DFT results

Compound; Space group; System; Functional; Remark; Result
tetragonal IrPt3Rh12; P4/mmm; -; DFT-r2SCAN; -; calculated band gap 0.00 eV
monoclinic AgRaS3Y; C2/m; -; r²SCAN+rVV10; -; "energy above hull 19 meV/atom; cohesive energy 4.92 eV/atom; density 5.68 g/cm³; formation energy with spin-orbit coupling -1.849 eV/atom"
tetragonal AsMgPd4Pt; P4/mmm; -; DFT-r2SCAN; -; "absorption of a small sphere in water (400 to 700 nm) 16 μm²/μm³; absorption of a small sphere in water (700 to 1350 nm) 3.8 μm²/μm³"
spinel CdIn2O4; -; mobile electrons; HSE06 + SOC; -; "highest power factor over relaxation time (300 K) 1.9 ×10¹⁰ W/(m K² s); highest power factor over relaxation time (600 K) 5.4 ×10¹⁰ W/(m K² s); highest power factor over relaxation time (900 K) 9.8 ×10¹⁰ W/(m K² s)"
monoclinic Co2La5; C2/c; -; DFT-r2SCAN; -; "shear modulus 14.0 GPa; Young's modulus 37.1 GPa; Poisson ratio 0.33; density 6.74 g/cm³; hydrostatic bulk modulus 36.2 GPa; universal anisotropy index 0.47"
orthorhombic ordered In0.25Ga0.75P; Pmm2; -; GFN1-xTB (tight binding); -; volume 23.1 Å³/atom
hexagonal CrNi5; P-62m; (10-10)-oriented surface, 14.7 Å thin film; DFT-PBEsol; -; surface energy 2.83 J/m2
tetragonal ordered PtSe0.25S0.75; P-4m2; -; DFT-HSE06; -; calculated band gap 1.56 eV
trigonal SSn6Te5; P-3m1; (10-10) biaxial strain, ε = -1.5%; B3LYP; doubtful: the cells may differ in a second way, such as a distortion that only some of them made, so their differences needn't come from the stated change; calculated band gap 0.68 eV
trigonal BaSe3Ti; P3m1; +4.5% shear, axes [0001] and [11-20]; DFT-PBEsol; doubtful; static dielectric constant 25.3
W(110) coating on Sr-terminated SrHfO3(010); -; -; r²SCAN+rVV10 with HSE06 band edges; -; electron barrier 1.54 eV
2H-BaNiO3; -; C_O, growth conditions most conducive to defect formation; r²SCAN with HSE06 band edges; further charges may be stable; formation energy with Fermi level in mid gap 5.15 eV
orthorhombic Mo4O11Y4; Pbam; -; r²SCAN+U; -; "bulk over shear modulus 2.24; longitudinal sound speed 5.99 km/s; transverse sound speed 3.17 km/s; mean sound speed 3.54 km/s; Debye temperature 446 K; minimum lattice thermal conductivity 1.2 W/(m K)"
PbAt2; R-3m; -; r²SCAN+rVV10; -; "mean Bader basin volume (Pb) 28.0 Å³; mean Bader basin volume (At) 52.8 Å³"
trigonal Co3Ga2Ti; P-3m1; -; DFT-r2SCAN; -; bulk modulus 176 GPa
MgAlO(PO4); P21/c; at 600 K; DFT-r2SCAN; -; "cubic forces at classical thermal displacements percent of harmonic 18; four phonon percent of heat carrying phonons scattering 16; tunnelling percent of conductivity 20"